Simulation summary

We ran DFT (r2SCAN) on perovskite YGaO3 [#62] and found that its Frohlich binding (hole) is 323 meV and its Frohlich binding (electron) is 128 meV.